Formula, Space group, Method, Computed E_g [eV]
orthorhombic CuBeF₄, "Pnma, orthorhombic", HSE06 hybrid DFT, 4.49